With DFT (r2SCAN), we obtain for Sc4CSe3 (space group #139) a convex hull distance ΔE_hull of 113 meV per atom, an E_coh of 5.43 eV per atom, a total density of states (TDOS) at EF of 0.46 per eV per atom, a band value of the electronic specific heat coefficient of 8.72 mJ/(mol K²) and a ρ_calc of 4.74 g/cm3.

With DFT (r2SCAN), we obtain for PdPtAu2 (space group P4/mmm) a convex hull distance ΔE_hull of 66 meV per atom, an E_coh of 4.17 eV per atom, a total density of states (TDOS) at EF of 0.66 per eV per atom, a band value of the electronic specific heat coefficient of 6.24 mJ/(mol K²), a ρ_calc of 17.79 g/cm3 and a SOC-corrected formation energy of -0.023 eV per atom.

Calculations on melt-quenched amorphous (In2O3)0.95(Ga2O3)0.05 with r2SCAN+rVV10 (remark: a learned potential made the glass) yield a phonon entropy Sph (T = 300 K) of 2.73 k_B per atom and a ZPE of 60.0 meV per atom.

With DFT (r2SCAN), we obtain for SrPtAl2Si (space group #107) a convex hull distance ΔE_hull of 0.0 meV per atom, an E_coh of 4.70 eV per atom, a total density of states (TDOS) at EF of 0.34 per eV per atom, a band value of the electronic specific heat coefficient of 4.00 mJ/(mol K²), a ρ_calc of 6.17 g/cm3 and a SOC-corrected formation energy of -0.831 eV per atom.